DFT results

In4(P2S6)3 (P21/c)
functional: r²SCAN
cell volume V (56 atoms): 1332 Å³
volume per atom: 23.79 Å³

CaIn2As2 (P63/mmc)
functional: r2SCAN+rVV10
cell volume V: 264.5 Å³
number of formula units Z: 2